crystal	symmetry	method	cell volume V (hexagonal axes, Z = 3) [Å³]
CaSc3O4	R-3m	r2SCAN	277.0